Computed values

When C14H14Cl2N4Zn (P2_1) is calculated with r2SCAN+rVV10, the zinc 3d occupation number per atom is 10, the occupied Zn 3d band center relative to the valence band maximum is -4.92 eV, the carbon 2p occupation number per atom is 2.8, the occupied C 2p band center relative to the valence band maximum is -4.37 eV, the nitrogen 2p occupation number per atom is 3.2 and the occupied N 2p band center relative to the valence band maximum is -4.80 eV. When Ga3CoY (Pnma) is calculated with r²SCAN, the gallium 4p occupation number per atom is 2.2 and the Ga 4p-band center vs. E_F (occupied states) is -3.35 eV. We ran r2SCAN+rVV10 on ZnBa2GeO (P2_1/m) and found that its germanium 4p occupation number per atom is 4.2, its occupied Ge 4p band center relative to the valence band maximum is -1.24 eV, its oxygen 2p occupation number per atom is 5.3 and its occupied O 2p band center relative to the valence band maximum is -3.79 eV. When Sr2RhZn3Sn4 (P-4m2) is calculated with r²SCAN, the tin 5p occupation number per atom is 3.5 and the Sn 5p-band center vs. E_F (occupied states) is -2.85 eV. We ran r²SCAN on half-Heusler SnInLi and found that its indium 5s occupation number per atom is 1.2, its In 5s-band center vs. E_F (occupied states) is -6.69 eV, its indium 5p occupation number per atom is 2.4, its In 5p-band center vs. E_F (occupied states) is -3.44 eV, its tin 5s occupation number per atom is 1.3 and its Sn 5s-band center vs. E_F (occupied states) is -7.96 eV. We ran r²SCAN on IrRbCs2O6 (Fm-3m) and found that its cesium 5p occupation number per atom is 5.9, its occupied Cs 5p band center relative to the valence band maximum is -6.56 eV, its rubidium 4p occupation number per atom is 5.9, its occupied Rb 4p band center relative to the valence band maximum is -8.80 eV, its iridium 5d occupation number per atom is 5.4 and its occupied Ir 5d band center relative to the valence band maximum is -6.02 eV. We ran r2SCAN+rVV10 on VTi2Te6 (C2/m) and found that its tellurium 5p occupation number per atom is 4.3 and its Te 5p-band center vs. E_F (occupied states) is -2.67 eV. We ran r2SCAN+rVV10 on K2UOSe3 (Immm) and found that its oxygen 2p occupation number per atom is 4.4, its occupied O 2p band center relative to the valence band maximum is -4.33 eV, its selenium 4p occupation number per atom is 4.6 and its occupied Se 4p band center relative to the valence band maximum is -1.41 eV. We ran r²SCAN on ScZrRuCu (P4mm) and found that its scandium 3d occupation number per atom is 1.8, its Sc 3d-band center vs. E_F (occupied states) is -2.07 eV, its zirconium 4d occupation number per atom is 3.0, its Zr 4d-band center vs. E_F (occupied states) is -2.58 eV, its ruthenium 4d occupation number per atom is 7.5 and its Ru 4d-band center vs. E_F (occupied states) is -2.51 eV. When ScFeBa2O5 (Cmc2_1) is calculated with r2SCAN+U, the oxygen 2p occupation number per atom is 5.2 and the occupied O 2p band center relative to the valence band maximum is -1.56 eV. When NpHAt2 (R3m) is calculated with r2SCAN+rVV10, the neptunium 6d occupation number per atom is 2.1, the occupied Np 6d band center relative to the valence band maximum is -2.99 eV, the neptunium 5f occupation number per atom is 4.2, the occupied Np 5f band center relative to the valence band maximum is -0.24 eV, the hydrogen 1s occupation number per atom is 1.1 and the occupied H 1s band center relative to the valence band maximum is -3.27 eV. We ran r²SCAN on TiNiPt2 (P4/mmm) and found that its titanium 3d occupation number per atom is 2.8, its Ti 3d-band center vs. E_F (occupied states) is -3.49 eV, its nickel 3d occupation number per atom is 8.9, its Ni 3d-band center vs. E_F (occupied states) is -2.04 eV, its platinum 5d occupation number per atom is 8.9 and its Pt 5d-band center vs. E_F (occupied states) is -4.49 eV. When Ag2LaTeO6 (P2_1/c) is calculated with r²SCAN, the tellurium 5s occupation number per atom is 0.7, the Te 5s-band center vs. E_F (occupied states) is -9.74 eV, the tellurium 5p occupation number per atom is 1.2, the Te 5p-band center vs. E_F (occupied states) is -5.95 eV, the oxygen 2p occupation number per atom is 4.9 and the O 2p-band center vs. E_F (occupied states) is -3.11 eV. When C30H2F20O4Pt (P-1) is calculated with r2SCAN+rVV10, the platinum 5d occupation number per atom is 8.3, the occupied Pt 5d band center relative to the valence band maximum is -2.08 eV, the hydrogen 1s occupation number per atom is 0.7, the occupied H 1s band center relative to the valence band maximum is -6.71 eV, the carbon 2p occupation number per atom is 2.2 and the occupied C 2p band center relative to the valence band maximum is -6.44 eV. When Cs3PtO4 (I4/mmm) is calculated with r²SCAN, the cesium 5p occupation number per atom is 5.9, the occupied Cs 5p band center relative to the valence band maximum is -7.85 eV, the platinum 5d occupation number per atom is 7.4, the occupied Pt 5d band center relative to the valence band maximum is -4.40 eV, the oxygen 2p occupation number per atom is 5.0 and the occupied O 2p band center relative to the valence band maximum is -2.29 eV. When YbK3At6 (C2) is calculated with r2SCAN+rVV10, the potassium 3p occupation number per atom is 6.0, the K 3p-band center vs. E_F (occupied states) is -12.95 eV, the ytterbium 5d occupation number per atom is 1.8, the Yb 5d-band center vs. E_F (occupied states) is -3.22 eV, the ytterbium 4f occupation number per atom is 13.3 and the Yb 4f-band center vs. E_F (occupied states) is -1.36 eV. When Y3Pd3Al8 (Immm) is calculated with r²SCAN, the yttrium 4d occupation number per atom is 2.1, the Y 4d-band center vs. E_F (occupied states) is -2.26 eV, the palladium 4d occupation number per atom is 9.3, the Pd 4d-band center vs. E_F (occupied states) is -3.81 eV, the aluminum 3p occupation number per atom is 2.2 and the Al 3p-band center vs. E_F (occupied states) is -3.03 eV. When Al8CuZr2 (P4/mmm) is calculated with r²SCAN, the zirconium 4d occupation number per atom is 3.5, the Zr 4d-band center vs. E_F (occupied states) is -2.77 eV, the copper 3d occupation number per atom is 9.7, the Cu 3d-band center vs. E_F (occupied states) is -5.00 eV, the aluminum 3p occupation number per atom is 2.2 and the Al 3p-band center vs. E_F (occupied states) is -4.09 eV. When Al5Zn3Ba2 (Ibam) is calculated with r²SCAN, the barium 5p occupation number per atom is 6.0, the Ba 5p-band center vs. E_F (occupied states) is -13.22 eV, the zinc 3d occupation number per atom is 10, the Zn 3d-band center vs. E_F (occupied states) is -7.34 eV, the aluminum 3p occupation number per atom is 2.8 and the Al 3p-band center vs. E_F (occupied states) is -2.43 eV. When IrPtRbO6 (P312) is calculated with r²SCAN, the oxygen 2p occupation number per atom is 4.8 and the occupied O 2p band center relative to the valence band maximum is -3.79 eV. We ran r²SCAN on Ir2BaGeAs (I4mm) and found that its barium 5p occupation number per atom is 6.0, its Ba 5p-band center vs. E_F (occupied states) is -14.36 eV, its iridium 5d occupation number per atom is 8.0, its Ir 5d-band center vs. E_F (occupied states) is -3.40 eV, its germanium 4s occupation number per atom is 1.6 and its Ge 4s-band center vs. E_F (occupied states) is -9.17 eV. We ran r²SCAN on AlCu (Cm) and found that its copper 3d occupation number per atom is 9.7, its Cu 3d-band center vs. E_F (occupied states) is -4.24 eV, its aluminum 3p occupation number per atom is 2.5 and its Al 3p-band center vs. E_F (occupied states) is -4.76 eV. We ran r2SCAN+rVV10 on C22H38Cl2O8P2Pt (P-1) and found that its phosphorus 3p occupation number per atom is 2.4, its occupied P 3p band center relative to the valence band maximum is -4.43 eV, its oxygen 2p occupation number per atom is 4.4, its occupied O 2p band center relative to the valence band maximum is -4.02 eV, its chlorine 3p occupation number per atom is 5.5 and its occupied Cl 3p band center relative to the valence band maximum is -2.10 eV. We ran r²SCAN on Ca2SnMoO6 (P21/c) and found that its oxygen 2p occupation number per atom is 5.1 and its occupied O 2p band center relative to the valence band maximum is -4.53 eV. When La3P2S (Immm) is calculated with r2SCAN+rVV10, the lanthanum 5d occupation number per atom is 1.9, the lanthanum 4f occupation number per atom is 0.2, the La 4f-band center vs. E_F (occupied states) is -2.34 eV, the phosphorus 3p occupation number per atom is 3.8, the P 3p-band center vs. E_F (occupied states) is -2.46 eV and the sulfur 3p occupation number per atom is 4.6. When Cu3AsO4 (I-42m) is calculated with r²SCAN, the oxygen 2p occupation number per atom is 5.0 and the O 2p-band center vs. E_F (occupied states) is -6.18 eV. When YSrSi4N7 (P6_3mc) is calculated with r²SCAN, the yttrium 4d occupation number per atom is 1.4, the occupied Y 4d band center relative to the valence band maximum is -3.10 eV, the silicon 3p occupation number per atom is 1.1, the occupied Si 3p band center relative to the valence band maximum is -4.99 eV, the nitrogen 2p occupation number per atom is 4.5 and the occupied N 2p band center relative to the valence band maximum is -3.31 eV. We ran r²SCAN on Be5Rh6Ta (Immm) and found that its tantalum 5d occupation number per atom is 3.6, its Ta 5d-band center vs. E_F (occupied states) is -3.98 eV, its rhodium 4d occupation number per atom is 8.2 and its Rh 4d-band center vs. E_F (occupied states) is -2.92 eV. We ran r²SCAN on SnMgY (I4/mmm) and found that its yttrium 4d occupation number per atom is 2.2, its Y 4d-band center vs. E_F (occupied states) is -1.73 eV, its tin 5s occupation number per atom is 1.5, its Sn 5s-band center vs. E_F (occupied states) is -7.49 eV, its tin 5p occupation number per atom is 3.6 and its Sn 5p-band center vs. E_F (occupied states) is -2.12 eV. We ran r2SCAN+rVV10 on Hg3BaSb (I4mm) and found that its barium 5p occupation number per atom is 6.0, its Ba 5p-band center vs. E_F (occupied states) is -14.43 eV, its mercury 5d occupation number per atom is 10, its Hg 5d-band center vs. E_F (occupied states) is -7.67 eV, its antimony 5s occupation number per atom is 1.9 and its Sb 5s-band center vs. E_F (occupied states) is -9.46 eV. We ran r2SCAN+rVV10 on phosphoric acid (P2_1/c) and found that its hydrogen 1s occupation number per atom is 0.4, its occupied H 1s band center relative to the valence band maximum is -7.22 eV, its phosphorus 3p occupation number per atom is 1.1, its occupied P 3p band center relative to the valence band maximum is -5.27 eV, its oxygen 2p occupation number per atom is 5.0 and its occupied O 2p band center relative to the valence band maximum is -2.86 eV. When InLa2Si2 (Pbam) is calculated with r²SCAN, the indium 5p occupation number per atom is 1.9, the In 5p-band center vs. E_F (occupied states) is -2.13 eV, the silicon 3p occupation number per atom is 2.8 and the Si 3p-band center vs. E_F (occupied states) is -2.78 eV.